DFT results

crystal & symmetry & method & result \\
\hline
Sc4Zr2In2ON & I4/mmm & MACE-MPA-0 (machine-learned potential) & conventional cell volume 361.9 Å³; number of atoms in the cell 20 \\
Ti₄FeRh & P4/mmm, No. 123 & OFR2 & conventional cell volume 86.54 Å³; number of formula units Z 1; volume per atom 14.42 Å³ \\